Simulation summary

## Mg3Te2S in Cc, no. 9, under biaxial strain of +0.75% in the (001) plane
M05-2X results
computed VBM–CBM gap: 5.11 eV

## Hf2ZrPbSe8 in P3m1
HISS+SOC results
computed VBM–CBM gap: 0.42 eV

## intermetallic Eu2Bi3 in Immm, no. 71
HSE06 results
computed VBM–CBM gap: 0.00 eV

## La3Rh2InGa2 in Amm2
HSEsol results
computed VBM–CBM gap: 0.00 eV